Q: What does PET-MAD-S 1.6 (machine-learned potential) give for hexagonal C2SeSnV4 (P-6m2, #187)?
A: The unit cell volume is 102.8 Å³ and the number of formula units Z is 1.